DFT results

HSE06 gives a Gd substitutional on Zr (Gd(Zr)) in amorphous Zr–O (33.3 at.% Zr and 66.7 at.% O) (remark: this method failed its lab check; a learned potential made the glass) a SD of the (0/-1) level above E_V over sites of 0.20 eV.

r2SCAN predicts that hexagonal YPdAl (P-62m) has a Drude plasma frequency of 3.89 eV, an RMS Fermi velocity of 4.15 ×10⁵ m/s, a product of electrical resistivity ρ and carrier mean free path λ of 14.5 ×10⁻¹⁶ Ω m², a lowest free-carrier plasma energy of 3.07 eV, a plasma frequency along the direction where it is highest of 5.15 eV and a ρ × λ (best axis) of 8.52 ×10⁻¹⁶ Ω m².